| Crystal | Space group | Functional | Result |
|---|---|---|---|
| trigonal zirconium monochloride (ZrCl) | P-3m1, no. 164 | r²SCAN | average spin moment per Zr atom including induced moments 0.14 Bohr magnetons |
| monoclinic SrNiRuO6 | C2, no. 5 | r2SCAN+U | average spin moment per Ru atom including induced moments 2 Bohr magnetons |